Calculated properties

## hexagonal B₆Sc₂Ti [P6/mmm, hexagonal]
TM results
unit-cell volume (9 atoms): 84.58 Å³

## tetragonal GaN₂Sc [P4/nmm, tetragonal]
DFT-LDA results
unit-cell volume: 80.96 Å³
number of atoms in the cell: 8
volume per atom: 10.12 Å³

## monoclinic F₆KPuRb₂ [P2₁/c, monoclinic]
r2SCAN+U results
unit-cell volume: 416.2 Å³
number of atoms in the cell: 20
volume per atom: 20.81 Å³

## orthorhombic Ba₃CaClSbTe₂ [Immm, orthorhombic]
DFT (r2SCAN) results
unit-cell volume (Z = 2): 637.5 Å³
volume per atom: 39.84 Å³

## MgTiAu4 [Cmmm]
DFT (PBEsol) results
unit-cell volume (12 atoms): 200.1 Å³

## orthorhombic TmZn₂ [Imma, orthorhombic]
DFT (PBEsol) results
unit-cell volume: 228.9 Å³
number of formula units Z: 4

## tetragonal Pd₃Sb [I4/mmm, tetragonal]
DFT (r2SCAN) results
unit-cell volume (16 atoms): 262.1 Å³

## orthorhombic NiY [Cmcm, orthorhombic]
DFT (PBEsol) results
unit-cell volume: 154.4 Å³
number of formula units Z: 4
volume per atom: 19.30 Å³

## Na14Ho13F53 [P1]
r2SCAN0 results
unit-cell volume (80 atoms): 1027 Å³

## hexagonal GaMgNi₂ [P6₃/mmc, hexagonal]
DFT-LDA results
unit-cell volume (8 atoms): 105.5 Å³
volume per atom: 13.19 Å³

## HfCo2Ni2Ga3 [P-4m2]
TM results
unit-cell volume: 100.4 Å³
number of formula units Z: 1
volume per atom: 12.55 Å³

## monoclinic Be₂K₂O₃ [P2₁/c, monoclinic]
DFT (r2SCAN) results
unit-cell volume: 222.7 Å³
number of formula units Z: 2